First-principles data

Crystal  Symmetry  Functional  Result
NbCo₂Si  Fm3̄m  rSCAN  conventional cell volume 201.0 Å³; number of atoms in the cell 16; volume per atom 12.56 Å³
FrCoTaO2F4  C2  r2SCAN+U  conventional cell volume (Z = 4) 596.9 Å³; volume per atom 16.58 Å³
Zr₄Ti₂WBi  Amm2  HSE  conventional cell volume (16 atoms) 331.4 Å³
AuCu₂Pt  F4̄3m  SevenNet-l3i5 (machine-learned potential)  conventional cell volume (Z = 4) 236.8 Å³
Zn₃Se₂S  Cc  r2SCAN+rVV10  conventional cell volume (24 atoms) 512.4 Å³
NbMo5  Cmmm  SevenNet-l3i5 (machine-learned potential)  conventional cell volume 194.9 Å³; number of atoms in the cell 12; volume per atom 16.24 Å³
In₂ZrI₆  R3̄  r2SCAN+rVV10  conventional cell volume (hexagonal axes) 1085 Å³; number of formula units Z 3
Cs₂SrS₂O₈  R3̄m  MACE-MPA-0 (machine-learned potential)  conventional cell volume (hexagonal axes) 674.7 Å³; number of formula units Z 3
Cs₂ZnSiTe₄  I4̄2m  r²SCAN  conventional cell volume (Z = 2) 599.5 Å³
Ca₂MnIr₃  R3̄m  r²SCAN  conventional cell volume (hexagonal axes, 18 atoms) 320.9 Å³
cubic BaSnO3  Pm-3m  GGA-PBEsol  conventional cell volume (Z = 1) 70.10 Å³
antifluorite Li2Te  Fm-3m  CHGNet 0.3.0 (machine-learned potential)  conventional cell volume 275.1 Å³; number of formula units Z 4